Formula & Space group & System & Method & Remark & Seebeck coefficient S at T = 900 K and doping concentration 1e+18 cm⁻³ [μV/K] & Seebeck coefficient S at T = 900 K and doping concentration 1e+19 cm⁻³ [μV/K] & Seebeck coefficient S at T = 900 K and doping concentration 1e+20 cm⁻³ [μV/K] & Seebeck coefficient S at T = 900 K and doping concentration 1e+21 cm⁻³ [μV/K] \\
\hline
Y$_2$SnTe$_4$ & C2/m & free holes & r2SCAN + spin-orbit coupling & The undoped crystal's own electrons and holes change the coefficient by 10 μV/K or more up to 10¹⁸ per cm³ at 600 K and up to 10¹⁹ at 900 K, and the second set's often at heavier doping and lower temperature too. Those values, of which some even have their sign reversed, hang on the gap, and on giving electrons and holes the same relaxation time. r2SCAN usually makes a gap too narrow. HSE06 gives these bands a gap of 0.77 eV & -75 & 279 & 222 & 81 \\
MgTa$_2$N$_4$ & Cmcm & free holes & HSE06 + spin-orbit coupling & - & 612 & 418 & 247 & 141 \\